We ran DFT-r2SCAN on Ba₂ZnSn₃ (space group Pmm2, #25) and found that its Drude plasma energy ħΩ_p is 2.88 eV, its Fermi velocity vF (rms) is 4.96 ×10⁵ m/s, its bulk resistivity × electron mean free path is 31.9 ×10⁻¹⁶ Ω m², its ωp,min is 2.03 eV, its largest intraband plasma frequency is 3.52 eV and its figure of merit ρλ along the optimal transport axis is 22.6 ×10⁻¹⁶ Ω m².
When Y₂ScGa (space group P4/mmm, #123) is calculated with DFT-r2SCAN, the Drude plasma energy ħΩ_p is 2.60 eV, the Fermi velocity vF (rms) is 3.47 ×10⁵ m/s, the bulk resistivity × electron mean free path is 28.2 ×10⁻¹⁶ Ω m², the ωp,min is 1.55 eV, the largest intraband plasma frequency is 2.99 eV and the figure of merit ρλ along the optimal transport axis is 22.0 ×10⁻¹⁶ Ω m².
When MgZrRuIr (space group F4̄3m, #216) is calculated with DFT-r2SCAN, the Drude plasma energy ħΩ_p is 5.67 eV, the Fermi velocity vF (rms) is 5.80 ×10⁵ m/s and the bulk resistivity × electron mean free path is 9.36 ×10⁻¹⁶ Ω m².
When Ca2Y (space group Cmcm) is calculated with DFT-r2SCAN, the Drude plasma energy ħΩ_p is 1.55 eV, the Fermi velocity vF (rms) is 1.95 ×10⁵ m/s, the bulk resistivity × electron mean free path is 43.6 ×10⁻¹⁶ Ω m², the ωp,min is 1.30 eV, the largest intraband plasma frequency is 1.77 eV and the figure of merit ρλ along the optimal transport axis is 35.4 ×10⁻¹⁶ Ω m².
When La₈RuRhIr₂ (space group P2/m, #10) is calculated with DFT-r2SCAN, the Drude plasma energy ħΩ_p is 2.67 eV, the Fermi velocity vF (rms) is 3.49 ×10⁵ m/s, the bulk resistivity × electron mean free path is 25.3 ×10⁻¹⁶ Ω m², the ωp,min is 2.50 eV, the largest intraband plasma frequency is 2.81 eV and the figure of merit ρλ along the optimal transport axis is 23.0 ×10⁻¹⁶ Ω m².
When GdAg₂Si₂ (space group I4/mmm, #139) is calculated with DFT-r2SCAN, the Drude plasma energy ħΩ_p is 4.14 eV, the Fermi velocity vF (rms) is 7.81 ×10⁵ m/s, the bulk resistivity × electron mean free path is 23.0 ×10⁻¹⁶ Ω m², the ωp,min is 3.85 eV, the largest intraband plasma frequency is 4.28 eV and the figure of merit ρλ along the optimal transport axis is 22.7 ×10⁻¹⁶ Ω m².
We ran DFT-r2SCAN on ScRuAs (space group P6̄2m, #189) and found that its Drude plasma energy ħΩ_p is 3.87 eV, its Fermi velocity vF (rms) is 5.41 ×10⁵ m/s, its bulk resistivity × electron mean free path is 18.8 ×10⁻¹⁶ Ω m², its ωp,min is 1.43 eV, its largest intraband plasma frequency is 6.39 eV and its figure of merit ρλ along the optimal transport axis is 7.15 ×10⁻¹⁶ Ω m².
When Na₃PtSb₂ (space group Immm, #71) is calculated with r2SCAN+rVV10, the Drude plasma energy ħΩ_p is 2.85 eV, the Fermi velocity vF (rms) is 5.42 ×10⁵ m/s, the bulk resistivity × electron mean free path is 35.9 ×10⁻¹⁶ Ω m², the ωp,min is 1.25 eV, the largest intraband plasma frequency is 4.08 eV and the figure of merit ρλ along the optimal transport axis is 21.3 ×10⁻¹⁶ Ω m².
When Lu3Os4Si13 (space group Pm-3n) is calculated with DFT-r2SCAN, the Drude plasma energy ħΩ_p is 1.93 eV, the Fermi velocity vF (rms) is 3.07 ×10⁵ m/s and the bulk resistivity × electron mean free path is 42.1 ×10⁻¹⁶ Ω m².
When Zr₆In₅Ga (space group Immm, #71) is calculated with DFT-r2SCAN, the Drude plasma energy ħΩ_p is 4.23 eV, the Fermi velocity vF (rms) is 5.31 ×10⁵ m/s, the bulk resistivity × electron mean free path is 15.3 ×10⁻¹⁶ Ω m², the ωp,min is 3.48 eV, the largest intraband plasma frequency is 4.59 eV and the figure of merit ρλ along the optimal transport axis is 12.8 ×10⁻¹⁶ Ω m².
We ran DFT-r2SCAN on Co₂MoAl (space group P4/mmm, #123) and found that its Drude plasma energy ħΩ_p is 4.61 eV, its Fermi velocity vF (rms) is 5.65 ×10⁵ m/s, its bulk resistivity × electron mean free path is 14.0 ×10⁻¹⁶ Ω m², its ωp,min is 3.79 eV, its largest intraband plasma frequency is 4.97 eV and its figure of merit ρλ along the optimal transport axis is 12.4 ×10⁻¹⁶ Ω m².
When Hf2SnP (space group R3m) is calculated with DFT-r2SCAN, the Drude plasma energy ħΩ_p is 4.47 eV, the Fermi velocity vF (rms) is 6.67 ×10⁵ m/s, the bulk resistivity × electron mean free path is 17.9 ×10⁻¹⁶ Ω m², the ωp,min is 3.37 eV, the largest intraband plasma frequency is 4.93 eV and the figure of merit ρλ along the optimal transport axis is 14.8 ×10⁻¹⁶ Ω m².
We ran DFT-r2SCAN on LaPdSi3 (space group P2/m) and found that its Drude plasma energy ħΩ_p is 3.51 eV, its Fermi velocity vF (rms) is 5.74 ×10⁵ m/s, its bulk resistivity × electron mean free path is 24.9 ×10⁻¹⁶ Ω m², its ωp,min is 2.32 eV, its largest intraband plasma frequency is 4.10 eV and its figure of merit ρλ along the optimal transport axis is 19.2 ×10⁻¹⁶ Ω m².
When Ba₂Cu₃InGe₄ (space group P4̄m2, #115) is calculated with DFT-r2SCAN, the Drude plasma energy ħΩ_p is 3.83 eV, the Fermi velocity vF (rms) is 5.79 ×10⁵ m/s, the bulk resistivity × electron mean free path is 20.8 ×10⁻¹⁶ Ω m², the ωp,min is 2.32 eV, the largest intraband plasma frequency is 4.40 eV and the figure of merit ρλ along the optimal transport axis is 16.3 ×10⁻¹⁶ Ω m².
When Ni₄IrCu (space group C2/m, #12) is calculated with DFT-r2SCAN, the Drude plasma energy ħΩ_p is 4.36 eV, the Fermi velocity vF (rms) is 2.75 ×10⁵ m/s, the bulk resistivity × electron mean free path is 9.24 ×10⁻¹⁶ Ω m², the ωp,min is 3.88 eV, the largest intraband plasma frequency is 4.58 eV and the figure of merit ρλ along the optimal transport axis is 8.34 ×10⁻¹⁶ Ω m².
We ran r2SCAN+rVV10 on La₂SbN (space group P4/nmm, #129) and found that its Drude plasma energy ħΩ_p is 0.47 eV, its Fermi velocity vF (rms) is 2.22 ×10⁵ m/s, its bulk resistivity × electron mean free path is 546 ×10⁻¹⁶ Ω m², its ωp,min is 0.46 eV, its largest intraband plasma frequency is 0.48 eV and its figure of merit ρλ along the optimal transport axis is 483 ×10⁻¹⁶ Ω m².